First-principles data

compound & space group & theory & formation energy [eV/atom] & expt. \\
\hline
1T-SnSe$_2$ & P$\bar{3}$m1 & HSE06+D3 & -0.4 & formation enthalpy = -124.7 kJ/mol (298 K) \\
ordered Mg$_{0.5}$Zn$_{0.5}$S & P$\bar{4}$m2 & r²SCAN & -1.3 & - \\
CsK$_2$Al$_3$F$_{12}$ & R$\bar{3}$m & r²SCAN & -3.6 & - \\
Tm2S3 & Ia-3 & LAK & -2.4 & - \\